Compound & Symmetry & Case & Method & Result \\
\hline
CoPt$_{4}$ & C2/m & Al-for-Pt substitution, on 1 of 24 sublattice sites & DFT (PBEsol) & substitution energy E$_{sub}$ -2.34 eV \\
La$_{2}$CdGeO$_{6}$ & R$\bar{3}$ & - & r2SCAN meta-GGA & ab-plane effective electron mass 0.60 m_0; conduction-band effective mass along c 0.48 m_0 \\